Calculations on Ca1 Cd2 F1 H1 Hg2 O5(001) (No. 12) with r2SCAN+rVV10 yield a surface ionization potential (semilocal DFT) of 6.73 eV and a surface electron affinity at the semilocal level of 5.29 eV.

Calculations on Ca3 O4 Sr1(01-18) (No. 166) with r2SCAN+rVV10 yield a surface ionization potential (semilocal DFT) of 4.24 eV and a surface electron affinity at the semilocal level of 0.31 eV.

With r2SCAN+rVV10, we obtain for Al4 Cd1 P4 Se1(30-2) (No. 8) a surface ionization potential (semilocal DFT) of 5.98 eV and a surface electron affinity at the semilocal level of 3.88 eV.

Calculations on a (0001) slab of lithium hexafluoroniobate (LiNbF6) (No. 148) (atoms: as cut) with r2SCAN+rVV10 yield a surface ionization potential (semilocal DFT) of 10.94 eV and a surface electron affinity at the semilocal level of 4.88 eV.